With DFT (r2SCAN), we obtain for Y₃Pt₄ (R3̄, rhombohedral) a formation energy from the elements of -1.30 eV atom⁻¹. Calculations on ScZrPd₂Zn₂ (P3̄m1, trigonal) with DFT (r2SCAN) yield a formation energy from the elements of -0.61 eV atom⁻¹.